DFT results

Task: estimate the MS-B86bl result for rock-salt ZrN in Fm$\bar{3}$m.
Answer: cell volume (8 atoms) 96.68 Å³ and volume per atom 12.08 Å³

Task: estimate the PBEsol result for AuAg$_{2}$In$_{2}$ in Fmm2.
Answer: cell volume 386.8 Å³ and number of formula units Z 4

Task: estimate the r2SCAN+rVV10 result for Rb$_{2}$La$_{2}$PaSe$_{6}$ in C2/m.
Answer: cell volume (22 atoms) 784.7 Å³

Q: What does r2SCAN+rVV10 give for LiNiF$_{3}$ in P1?
A: The cell volume is 193.0 Å³, the number of formula units Z is 4 and the volume per atom is 9.650 Å³.

Task: estimate the EAM (force field) result for PtNiCu$_{2}$ in C2/m.
Answer: cell volume 93.69 Å³ and number of formula units Z 2

Task: estimate the r2SCAN result for VPdPt in Pmmn.
Answer: cell volume (6 atoms) 85.56 Å³

Q: What does r2SCAN+rVV10 give for HgAs$_{2}$ in C2/m?
A: The cell volume is 145.6 Å³, the number of atoms in the cell is 6 and the volume per atom is 24.27 Å³.

Q: What does PET-MAD-S 1.6 (machine-learned potential) give for YSc2N3 in Cmcm?
A: The cell volume (24 atoms) is 351.0 Å³.

Q: What does PBE give for RuCoPtSi6 in I4mm?
A: The cell volume (18 atoms) is 265.0 Å³.

Q: What does PET-MAD-S 1.6+D3(BJ) (machine-learned potential) give for Al4Se3S3 in Cm?
A: The cell volume is 423.3 Å³ and the number of formula units Z is 2.

Q: What does r2SCAN give for Gd2ZrO5 in Pnma?
A: The cell volume (32 atoms) is 449.6 Å³ and the volume per atom is 14.05 Å³.

Q: What does r2SCAN+D3(BJ) give for SiGe$_{3}$Cl$_{8}$ in Pm?
A: The cell volume is 347.6 Å³, the number of formula units Z is 1 and the volume per atom is 28.97 Å³.